DFT results

When CrNiV$_{2}$ (Ama2, orthorhombic) is calculated with r²SCAN, the conventional cell volume is 197.9 Å³ and the number of formula units Z is 4. When AlO$_{4}$W (Cmmm, orthorhombic) is calculated with r²SCAN+U, the conventional cell volume (Z = 4) is 238.8 Å³.